Crystal; Symmetry; Theory; Computed energy band gap [eV]
tetragonal PbVO3; P4mm, #99; r²SCANh; 2.5